Computed values

Bi$_4$Sc$_5$Te in I4/m, No. 87 by r²SCAN+rVV10 -> unit-cell volume 528.8 Å³, number of formula units Z 2